Calculated properties

We ran HSE06 + SOC on n-type carriers in BaVO2(AsO4) (P21/c, no. 14) (remark: The electrons are so heavy that they may hop rather than move in bands, which the calculation assumes) and found that its S (900 K, doping 1e+18 cm⁻³) is -784 μV K⁻¹, its S (900 K, doping 1e+19 cm⁻³) is -586 μV K⁻¹, its S (900 K, doping 1e+20 cm⁻³) is -387 μV K⁻¹ and its S (900 K, doping 1e+21 cm⁻³) is -182 μV K⁻¹.
We ran r2SCAN+rVV10 on the Mg-In-Bi compound Mg2In3Bi4 (C2/m, no. 12) and found that its reflectivity at 450 nm is 72 %, its reflectivity at 550 nm is 72 %, its reflectivity at 633 nm is 71 % and its reflectivity at 650 nm is 70 %.
We ran r2SCAN meta-GGA on NiAs-type ScTe (wavelength: 633, thickness: 10) and found that its CIELAB a* is 4, its yellowness (b*) is -6, its C*ab is 7, its solar absorptance of a flat surface is 58 %, its daylight transmittance at a film thickness of 10 nm is 65 % and its spectral bandwidth of optical hyperbolicity is 0.00 eV.
We ran r2SCAN+rVV10 with HSE06 band edges on SrSi6N8(010) on In4Sn3O12(001) and found that its VBM of the film relative to the substrate is 1.96 eV and its CBM of the film relative to the substrate is 3.62 eV.
When NaYbP2S6 (P-1, no. 2) is calculated with PBE0, the ΔEf is -0.94 eV/atom.
When ZrPdPtAu (I-4m2) is calculated with r2SCAN meta-GGA, the real relative permittivity (n² − k²) at 633 nm is 9.0 and the Im(ε) at 633 nm is 28.
We ran r2SCAN+rVV10 on Ac2GeTe (R-3m, no. 166) and found that its σ_abs/V for a small spherical nanoparticle in water at λ = 400–700 nm is 10 μm²/μm³ and its σ_abs/V for a small spherical nanoparticle in water at λ = 700–1350 nm is 5.6 μm²/μm³.
When Sc2HfN3 (scandium hafnium nitride) (Immm, no. 71) (spin-orbit: if heavy) is calculated with the Boltzmann equation for a metal (on r2SCAN's electron-phonon coupling, with PBEsol's spin-orbit correction), the phonon contribution to the electrical resistivity at 300 K at the r2SCAN level, with any spin-orbit coupling (SOC) correction included is 10.09 micro-ohm cm, the electrical resistivity due to phonon scattering at 300 K in the direction of highest conductivity (r²SCAN plus any spin-orbit coupling correction) is 9.47 micro-ohm cm, the resistivity along the most resistive direction divided by that along the least resistive (r²SCAN, any spin-orbit correction included) is 1.11, the electron λ_mfp (300 K, r2SCAN, any SOC correction applied) is 14.2 nm, the Drude relaxation time at 300 K (r2SCAN, with any spin-orbit correction) is 14.9 fs and the line resistivity at 8 nm linewidth and 300 K (square cross-section, r2SCAN with any spin-orbit coupling correction) is 20.9 micro-ohm cm.
When Y6PdBr10 (yttrium palladium bromide) (P-1, no. 2) (T = 300 K) is calculated with r2SCAN+rVV10, the Λ_median of heat-carrying phonons is 28 nm, the κ-weighted median phonon speed is 1.6 km s⁻¹ and the median phonon lifetime (heat-carrying modes) is 15 ps.
When K2TlMoCl8 (potassium thallium molybdenum chloride) (P2/m, no. 10) is calculated with r2SCAN+U+rVV10, the net spin moment is 0.00 μB/atom.
When KInSTe (Cc, no. 9) is calculated with DFT (PBEsol), the vt (polycrystal) is 1.368 km s⁻¹ and the Debye temperature from elastic wave velocities is 141.8 K.
When URuS3 (Pnma) is calculated with r2SCAN meta-GGA, the B/G ratio is 2.06, the longitudinal elastic wave velocity (vl) is 4.88 km s⁻¹, the transverse acoustic velocity is 2.65 km s⁻¹, the average elastic wave velocity vm is 2.96 km s⁻¹, the ΘD is 334 K and the κL,min is 0.82 W/(m·K).
We ran r2SCAN+rVV10+SOC on CsAg2RhF6 (cesium silver rhodium fluoride) (R-3, no. 148) (under uniaxial strain of +1.6% in the [11-20] direction) and found that its strain-induced change in total energy is 0.346 meV atom⁻¹ and its longitudinal stress in uniaxial tension (+) or compression (−) is 0.412 GPa.
When Ca3Cu4Si2 (calcium copper silicide) (C2/m, no. 12) is calculated with r2SCAN meta-GGA, the 3d-projected local density of states at the Fermi level per eV per calcium atom is 0.29, the 3d-projected local density of states at the Fermi level per eV per copper atom is 0.093 and the 3p-projected local density of states at the Fermi level per eV per silicon atom is 0.47.
When Al2TaC3 (aluminum tantalum carbide) (P-3m1, no. 164) (+2% equibiaxial strain in (10-10)) is calculated with DFT (PBEsol), the density of states within about 0.2 eV of the Fermi energy is 0.291 states/eV per atom, the strain-induced change in total energy is 10.98 meV atom⁻¹ and the average in-plane stress (tensile positive) is 8.498 GPa.
When the Rh-Cu-Al compound Rh2CuAl3 (P4/mmm, no. 123) is calculated with HSE06 hybrid DFT, the density of states within about 0.4 eV of the Fermi energy is 0.186 states/eV per atom.